AlNbO4 (P2/c) | TASK (remark: doubtful) | hole mass (harmonic mean over directions) 2.027 m_e
CdMg3STe3 (R3m) | DFT (LDA) | hole mass (harmonic mean over directions) 0.368 m_e | energy of mixing from Mg3CdTe4 and Mg3CdS4 in the P-43m structure 29.20 meV/atom
O4Ru (C2/c), ε_biax = -1% in the (100) plane | HSE06+D3(BJ) (remark: doubtful) | hole mass (harmonic mean over directions) 2.281 m_e
Cd2SSeTeZn (Cc) | DFT (PBEsol) | hole mass (harmonic mean over directions) 0.239 m_e | shear modulus (Hill average) 18.60 GPa | Young's modulus (Hill average) 50.11 GPa | highest zone-centre vibration of the computed cell 296.1 cm⁻¹ | energy of mixing from Cd2ZnSeTe2 and Cd2ZnSeS2 in the Cmc21 structure 7.397 meV/atom | Poisson's ratio (Hill average) 0.347
Ge3O8Pb (C2/m), uniaxial strain ε = +0.8% along [010] | SCAN | hole mass (harmonic mean over directions) 1.448 m_e
Pd4Te3SeBr8 (Cm) | r²SCAN+D3(BJ) | hole mass (harmonic mean over directions) 0.821 m_e
Ca2O6SZn (R-3) | DFT (LDA) | hole mass (harmonic mean over directions) 1.892 m_e
O8SiSn2Zr (Cmm2) | DFT (r2SCAN) | hole mass (harmonic mean over directions) 1.713 m_e | shear modulus (Hill average) 115.5 GPa | Young's modulus (Hill average) 296.6 GPa | Poisson's ratio (Hill average) 0.284 | longitudinal speed of sound in a polycrystal 7.982 km/s